Simulation summary

GGA-PBEsol predicts that MnFePtNi (Pmmm) ((001) plane strained biaxially by +0.75%) has a longest Pt–neighbour distance in the first coordination sphere of 2.601 Å and a (001) out-of-plane strain of -0.760 %.